Calculations on KLaS4 in No. 125 with r²SCAN+rVV10 yield a distance to the convex hull of 18 meV atom⁻¹, an E_coh per atom of 4.40 eV per atom and a ρ_calc of 3.42 g/cm³.
With r²SCAN+U+rVV10, we obtain for K3V2Cl9 in No. 194 a distance to the convex hull of 3 meV atom⁻¹ and a ρ_calc of 2.54 g/cm³.
Calculations on Ag5Hg4P8Cl5 in No. 12 with r2SCAN meta-GGA yield a distance to the convex hull of 0.0 meV atom⁻¹, an E_coh per atom of 2.64 eV per atom, a ρ_calc of 6.00 g/cm³ and a formation energy with SOC of -0.380 eV per atom.
With r²SCAN+U, we obtain for Cu2NbV3(PO4)6 in No. 1 a distance to the convex hull of 23 meV atom⁻¹ and a ρ_calc of 3.41 g/cm³.
Calculations on LaAuO in No. 166 with r2SCAN meta-GGA yield a distance to the convex hull of 70 meV atom⁻¹, an E_coh per atom of 5.73 eV per atom, a ρ_calc of 9.16 g/cm³ and a formation energy with SOC of -2.321 eV per atom.
Calculations on SiH2ClF in Cmc21 with r²SCAN+rVV10 yield a distance to the convex hull of 18 meV atom⁻¹, an E_coh per atom of 3.56 eV per atom and a ρ_calc of 1.77 g/cm³.
With r²SCAN+U+rVV10, we obtain for K2SrMnBr6 in No. 14 a distance to the convex hull of 31 meV atom⁻¹ and a ρ_calc of 3.64 g/cm³.
Calculations on TlGdMnSe3 in No. 63 with r²SCAN+rVV10 yield a distance to the convex hull of 34 meV atom⁻¹, an E_coh per atom of 4.36 eV per atom, a ρ_calc of 6.63 g/cm³ and a formation energy with SOC of -1.297 eV per atom.
Calculations on AgAlGeSe4 in No. 82 with r²SCAN+rVV10 yield a distance to the convex hull of 0.0 meV atom⁻¹, an E_coh per atom of 3.66 eV per atom and a ρ_calc of 5.00 g/cm³.
Calculations on Na5TbMo4O16 in No. 88 with r2SCAN meta-GGA (remark: 4f levels left out) yield a distance to the convex hull of 0.0 meV atom⁻¹ and a ρ_calc of 4.12 g/cm³.
In the lab, CaSiO3 (wollastonite, P-1) shows a density of 2.8 g/cm³. With r2SCAN meta-GGA, we obtain for CaSiO3 in No. 14 a distance to the convex hull of 30 meV atom⁻¹, an E_coh per atom of 6.30 eV per atom and a ρ_calc of 3.15 g/cm³.
With r2SCAN meta-GGA, we obtain for Li2SrSiO4 in No. 152 a distance to the convex hull of 0.0 meV atom⁻¹, an E_coh per atom of 5.52 eV per atom and a ρ_calc of 3.56 g/cm³.